DFT results

CoZrBr6 (C2/c) by r2SCAN+U+rVV10 -> heat capacity C_v at 50 K 92.8 J/(mol K), heat capacity C_v at 100 K 152.0 J/(mol K), heat capacity C_v at 200 K 184.8 J/(mol K), heat capacity C_v at 298 K 192.8 J/(mol K), heat capacity C_v at 600 K 197.6 J/(mol K), heat capacity C_v at 1000 K 199.2 J/(mol K)
monoclinic AgZnInSe3 (Cm) by r2SCAN+rVV10 -> heat capacity C_v at 50 K 62.4 J/(mol K), heat capacity C_v at 100 K 108.0 J/(mol K), heat capacity C_v at 200 K 136.2 J/(mol K), heat capacity C_v at 298 K 143.4 J/(mol K), heat capacity C_v at 600 K 148.2 J/(mol K), heat capacity C_v at 1000 K 148.8 J/(mol K)
trirutile Cr2WO6 by r2SCAN+U -> heat capacity C_v at 50 K 12.6 J/(mol K), heat capacity C_v at 100 K 48.6 J/(mol K), heat capacity C_v at 200 K 118.8 J/(mol K), heat capacity C_v at 298 K 160.2 J/(mol K), heat capacity C_v at 600 K 204.3 J/(mol K), heat capacity C_v at 1000 K 216.9 J/(mol K)
monoclinic Ag2NiRhF8 (P2/m) by r2SCAN+U -> heat capacity C_v at 50 K 70 J/(mol K), heat capacity C_v at 100 K 140 J/(mol K), heat capacity C_v at 200 K 224 J/(mol K), heat capacity C_v at 298 K 258 J/(mol K), heat capacity C_v at 600 K 288 J/(mol K), heat capacity C_v at 1000 K 295 J/(mol K)
cubic V2SiO4 (Fd-3m) by r2SCAN+U -> heat capacity C_v at 50 K 6.3 J/(mol K), heat capacity C_v at 100 K 33.6 J/(mol K), heat capacity C_v at 200 K 87.5 J/(mol K), heat capacity C_v at 298 K 119.0 J/(mol K), heat capacity C_v at 600 K 156.1 J/(mol K), heat capacity C_v at 1000 K 167.3 J/(mol K)
monoclinic TlSmW2O8 (C2/c) by r2SCAN -> heat capacity C_v at 50 K 56 J/(mol K), heat capacity C_v at 100 K 114 J/(mol K), heat capacity C_v at 200 K 188 J/(mol K), heat capacity C_v at 298 K 228 J/(mol K), heat capacity C_v at 600 K 275 J/(mol K), heat capacity C_v at 1000 K 290 J/(mol K)
hexagonal SmAuSn (P6_3mc) by r2SCAN -> heat capacity C_v at 50 K 39.3 J/(mol K), heat capacity C_v at 100 K 61.5 J/(mol K), heat capacity C_v at 200 K 71.1 J/(mol K), heat capacity C_v at 298 K 73.2 J/(mol K), heat capacity C_v at 600 K 74.4 J/(mol K), heat capacity C_v at 1000 K 74.7 J/(mol K)
rhombohedral CmHCl2 (R3m) by r2SCAN+rVV10 -> heat capacity C_v at 50 K 0.71 k_B per atom, heat capacity C_v at 100 K 1.52 k_B per atom, heat capacity C_v at 200 K 2.04 k_B per atom, heat capacity C_v at 298 K 2.26 k_B per atom, heat capacity C_v at 600 K 2.66 k_B per atom, heat capacity C_v at 1000 K 2.85 k_B per atom
hexagonal Nb5Ge3B (P6_3/mcm) by r2SCAN -> heat capacity C_v at 50 K 37.8 J/(mol K), heat capacity C_v at 100 K 113.4 J/(mol K), heat capacity C_v at 200 K 178.2 J/(mol K), heat capacity C_v at 298 K 199.8 J/(mol K), heat capacity C_v at 600 K 217.8 J/(mol K), heat capacity C_v at 1000 K 222.3 J/(mol K)
rhombohedral ordered Mg0.8Zn0.2Se (R3m) by r2SCAN+rVV10 -> heat capacity C_v at 50 K 14.8 J/(mol K), heat capacity C_v at 100 K 29.0 J/(mol K), heat capacity C_v at 200 K 42.0 J/(mol K), heat capacity C_v at 298 K 46.0 J/(mol K), heat capacity C_v at 600 K 48.8 J/(mol K), heat capacity C_v at 1000 K 49.6 J/(mol K)
hexagonal Sm3MnGaS7 (P6_3) by r2SCAN -> heat capacity C_v at 50 K 76 J/(mol K), heat capacity C_v at 100 K 169 J/(mol K), heat capacity C_v at 200 K 251 J/(mol K), heat capacity C_v at 298 K 275 J/(mol K), heat capacity C_v at 600 K 293 J/(mol K), heat capacity C_v at 1000 K 296 J/(mol K)
HgCd2Te2Se (Cmc21) by r2SCAN+rVV10 -> heat capacity C_v at 50 K 80.4 J/(mol K), heat capacity C_v at 100 K 121.8 J/(mol K), heat capacity C_v at 200 K 141.6 J/(mol K), heat capacity C_v at 298 K 145.8 J/(mol K), heat capacity C_v at 600 K 148.8 J/(mol K), heat capacity C_v at 1000 K 149.4 J/(mol K)
monoclinic La2Cu2O5 (C2/m) by r2SCAN -> heat capacity C_v at 50 K 34.2 J/(mol K), heat capacity C_v at 100 K 91.8 J/(mol K), heat capacity C_v at 200 K 160.2 J/(mol K), heat capacity C_v at 298 K 189.0 J/(mol K), heat capacity C_v at 600 K 214.2 J/(mol K), heat capacity C_v at 1000 K 220.5 J/(mol K)
monoclinic LiBC2O4F2·2H2O (P2_1/c) by r2SCAN+rVV10 -> heat capacity C_v at 50 K 43 J/(mol K), heat capacity C_v at 100 K 93 J/(mol K), heat capacity C_v at 200 K 168 J/(mol K), heat capacity C_v at 298 K 219 J/(mol K), heat capacity C_v at 600 K 298 J/(mol K), heat capacity C_v at 1000 K 339 J/(mol K)
Ga2SeS2 (Cc) by r2SCAN -> heat capacity C_v at 50 K 33.5 J/(mol K), heat capacity C_v at 100 K 68.5 J/(mol K), heat capacity C_v at 200 K 101.5 J/(mol K), heat capacity C_v at 298 K 113.0 J/(mol K), heat capacity C_v at 600 K 121.5 J/(mol K), heat capacity C_v at 1000 K 123.5 J/(mol K)
orthorhombic VCoAs (Pnma) by r2SCAN -> heat capacity C_v at 50 K 9.3 J/(mol K), heat capacity C_v at 100 K 34.8 J/(mol K), heat capacity C_v at 200 K 60.0 J/(mol K), heat capacity C_v at 298 K 67.5 J/(mol K), heat capacity C_v at 600 K 72.9 J/(mol K), heat capacity C_v at 1000 K 74.1 J/(mol K)
monoclinic RbVF4·2H2O (C2/c) by r2SCAN+U -> heat capacity C_v at 50 K 48 J/(mol K), heat capacity C_v at 100 K 95 J/(mol K), heat capacity C_v at 200 K 154 J/(mol K), heat capacity C_v at 298 K 187 J/(mol K), heat capacity C_v at 600 K 233 J/(mol K), heat capacity C_v at 1000 K 258 J/(mol K)
cubic CsVN2 (Fd-3m) by r2SCAN -> heat capacity C_v at 50 K 22.8 J/(mol K), heat capacity C_v at 100 K 42.0 J/(mol K), heat capacity C_v at 200 K 65.6 J/(mol K), heat capacity C_v at 298 K 78.4 J/(mol K), heat capacity C_v at 600 K 92.4 J/(mol K), heat capacity C_v at 1000 K 96.8 J/(mol K)
C6H16Cl2N2 (P21/c) by r2SCAN+rVV10 -> heat capacity C_v at 50 K 52 J/(mol K), heat capacity C_v at 100 K 96 J/(mol K), heat capacity C_v at 200 K 153 J/(mol K), heat capacity C_v at 298 K 205 J/(mol K), heat capacity C_v at 600 K 354 J/(mol K), heat capacity C_v at 1000 K 471 J/(mol K)
monoclinic MnHfO4 (P2/c) by r2SCAN+U -> heat capacity C_v at 50 K 13.8 J/(mol K), heat capacity C_v at 100 K 37.8 J/(mol K), heat capacity C_v at 200 K 81.6 J/(mol K), heat capacity C_v at 298 K 108.0 J/(mol K), heat capacity C_v at 600 K 136.8 J/(mol K), heat capacity C_v at 1000 K 144.6 J/(mol K)
Ba2MgZrS5 (Cmc21) by r2SCAN+rVV10 -> heat capacity C_v at 50 K 61.2 J/(mol K), heat capacity C_v at 100 K 130.5 J/(mol K), heat capacity C_v at 200 K 189.0 J/(mol K), heat capacity C_v at 298 K 207.0 J/(mol K), heat capacity C_v at 600 K 219.6 J/(mol K), heat capacity C_v at 1000 K 223.2 J/(mol K)
monoclinic SrIrCl6 (C2/c) by r2SCAN+rVV10 -> heat capacity C_v at 50 K 63.2 J/(mol K), heat capacity C_v at 100 K 121.6 J/(mol K), heat capacity C_v at 200 K 170.4 J/(mol K), heat capacity C_v at 298 K 184.8 J/(mol K), heat capacity C_v at 600 K 196.0 J/(mol K), heat capacity C_v at 1000 K 198.4 J/(mol K)
trigonal SrCa2Sb2 (P-3m1) by r2SCAN+rVV10 -> heat capacity C_v at 50 K 55.0 J/(mol K), heat capacity C_v at 100 K 95.0 J/(mol K), heat capacity C_v at 200 K 115.5 J/(mol K), heat capacity C_v at 298 K 120.5 J/(mol K), heat capacity C_v at 600 K 123.5 J/(mol K), heat capacity C_v at 1000 K 124.5 J/(mol K)
cubic Ba2PtZrO6 (Fm-3m) by r2SCAN -> heat capacity C_v at 50 K 38 J/(mol K), heat capacity C_v at 100 K 98 J/(mol K), heat capacity C_v at 200 K 169 J/(mol K), heat capacity C_v at 298 K 202 J/(mol K), heat capacity C_v at 600 K 235 J/(mol K), heat capacity C_v at 1000 K 244 J/(mol K)